[LDA] ZrS in P4/nmm: unit cell volume (Z = 2) = 67.75 Å³
[r2SCAN+rVV10] SnTh₂Te in Fm3̄m: unit cell volume (16 atoms) = 462.1 Å³, volume per atom = 28.88 Å³